According to r²SCAN, Va$_{Bi}$ (q = 0) in BiZn$_2$VO$_6$ (P-1) (Bi-rich) has a unrelaxed formation energy of 8.35 eV and a change of net moment of 1 μB.

According to r²SCAN, Vac$_{Y}$ (q = 0) in YCu$_2$O$_4$ (I4$_1$/a) (Y-rich) has a unrelaxed formation energy of 13.42 eV and a change of net moment of 1 μB.

At the r²SCAN level, Vac$_{Na}$ (q = 0) in Na$_6$WP$_4$ (P6$_3$mc) (site 6c at 0.15 0.85 0, Na-rich) shows a unrelaxed formation energy of 2.18 eV and a change of net moment of 1 μB.

According to r²SCAN, Vac$_{Si}$ (q = 0) in 3R-CaSi$_2$ (R-3m) (Si-rich) has a unrelaxed formation energy of 2.75 eV.